Calculated properties

Within r2SCAN+U, Tl2Ni3F8 (space group No. 166) (remark: the magnetic order is undecided) is found to have a total magnetic moment per atom of 0.46 μB per atom. LiTbSe2 (space group R-3m) was studied in vdW-DF2, where its total magnetic moment per atom equals 1.50 μB per atom.